Calculated properties

At the r2SCAN+rVV10 level, Rb₂Sm₂PaTe₆ (No. 12) shows an absolute local spin moment on Pa with SOC included and 4f moments omitted of 1.02 μ_B and a net non-4f spin moment including spin–orbit interaction of 0.95 μB per formula unit.